Calculated properties

Compound, Space group, Method, Result
Cd3Se2S, Cc, r2SCAN+rVV10, hole mass (at 3° from the normal to the ab plane) 0.63 m_e; hole mass (at 3° from a) 0.92 m_e; hole mass (along b) 0.97 m_e
Ba3SrSn2O6, P-3m1, r2SCAN meta-GGA, hole mass (in the ab plane) 0.82 m_e; hole mass (along c) 2.3 m_e
Zn2Ta2O7, C2/m, r2SCAN meta-GGA, hole mass (along b) 2.3 m_e; hole mass (at 11° from a) 3.1 m_e; hole mass (at 11° from the normal to the ab plane) 7.3 m_e
NaAg2HfF8, P2/m, r2SCAN+rVV10, hole mass (along b) 23 m_e; hole mass (along [101]) 40 m_e
BaVF6 (barium vanadium fluoride), C2/m, r2SCAN+U, hole mass (at 3° from [101]) 15 m_e; hole mass (at 20° from [10−1]) 18 m_e; hole mass (along b) 25 m_e
AgRhF4 (silver rhodium fluoride), Cmmm, r2SCAN meta-GGA, hole mass (along a) 0.96 m_e; hole mass (along c) 3.3 m_e
CsK2Ag3Sb2 (cesium potassium silver antimonide), R-3m, r2SCAN+rVV10, hole mass (in the ab plane) 0.80 m_e; hole mass (along c) 0.53 m_e
In2SiO5, Pnnm, r2SCAN meta-GGA, hole mass (along b) 4.0 m_e; hole mass (along c) 4.1 m_e; hole mass (along a) 5.3 m_e
AlSbO3, R-3, r2SCAN+rVV10, hole mass (in the ab plane) 0.64 m_e; hole mass (along c) 0.81 m_e
C17H17NO2S, P21, r2SCAN+rVV10, hole mass (along a) 20 m_e; hole mass (along b) 43 m_e
trirutile Ta2CoO6, -, r2SCAN+U, hole mass (in the ab plane) 4.4 m_e; hole mass (along c) 14 m_e
CaNi2O4 (calcium nickel oxide), P-1, r2SCAN+U, hole mass (at 25° from [1−10]) 1.2 m_e; hole mass (at 2° from [110]) 2.5 m_e; hole mass (at 4° from the normal to the ab plane) 12 m_e
RbBiNiBr6 (rubidium bismuth nickel bromide), P312, r2SCAN+U+rVV10, hole mass (in the ab plane) 7.5 m_e; hole mass (along c) 21 m_e
CdNiRhF6 (cadmium nickel rhodium fluoride), P-31c, r2SCAN+U, hole mass (in the ab plane) 7.5 m_e; hole mass (along c) 8.7 m_e
HgV2(P2O7)2, P-1, r2SCAN+U, hole mass (at 4° from a) 9.3 m_e
SrCl2O4, Ccce, r2SCAN+rVV10, hole mass (along a) 2.0 m_e; hole mass (along b) 2.8 m_e; hole mass (along c) 8.8 m_e
RbK3Na2Br6 (rubidium potassium sodium bromide), C2/m, r2SCAN+rVV10, hole mass (at 10° from [101]) 3.7 m_e; hole mass (along b) 3.8 m_e; hole mass (at 23° from c) 3.9 m_e
MgZn6Mn12O24 (magnesium zinc manganese oxide), P1, r2SCAN+U, hole mass (at 16° from the normal to the ac plane) 1.1 m_e; hole mass (at 15° from a) 9.5 m_e
LiOsCl6 (lithium osmium chloride), C2/m, r2SCAN+rVV10, hole mass (at 8° from [10−1]) 0.92 m_e; hole mass (at 8° from [101]) 1.2 m_e
NbCu3TeSe3, R3m, r2SCAN meta-GGA, hole mass (in the ab plane) 0.77 m_e; hole mass (along c) 0.60 m_e
C18H10Cl2N2O, P-1, r2SCAN+rVV10, hole mass (at 14° from the normal to the bc plane) 9.4 m_e; hole mass (at 2° from b) 17 m_e